Computed values

Within r²SCAN, monoclinic Sr₄Ba (space group C2/m, #12) is found to have a ΔHf of -0.02 eV per atom.

Within MS2, SrBa2Te3 (space group P-3m1) (remark: doubtful: it includes the strain energy of another functional's geometry) is found to have a ΔHf of -1.88 eV per atom.

Pb2NiF6 (space group P-3) was studied in HSE06 (remark: doubtful: it includes the strain energy of another functional's geometry), where its ΔHf equals -2.38 eV per atom.

monoclinic PtZr₂Ge₂ (space group C2/m, #12) was studied in PBEsol, where its ΔHf equals -0.95 eV per atom.

tetragonal In₃ZnCa₄ (space group P4/mmm, #123) was studied in r²SCAN, where its ΔHf equals -0.49 eV per atom.

monoclinic Li₂Na₃IO₆ (space group C2/m, #12) was studied in r²SCAN, where its ΔHf equals -1.54 eV per atom.

Within r²SCAN+U, Ba7CuFe6F34 (space group C2/m) is found to have a ΔHf of -3.32 eV per atom.

Within MACE-MPA-0 (machine-learned potential), ScIn4N5 (space group I-4m2) is found to have a ΔHf of -0.28 eV per atom.

trigonal Ga₇InTe₂Se₆ (space group P3m1, #156) was studied in r²SCAN+D3(BJ), where its ΔHf equals -0.57 eV per atom.

tetragonal SnHo₄Se₃ (space group I4/mmm, #139) was studied in r²SCAN+rVV10, where its ΔHf equals -1.78 eV per atom.

Within r²SCAN, Ti2InN (space group R3m) is found to have a ΔHf of -1.19 eV per atom.

Within r²SCAN, orthorhombic InRhBa (space group Pnma, #62) is found to have a ΔHf of -0.48 eV per atom.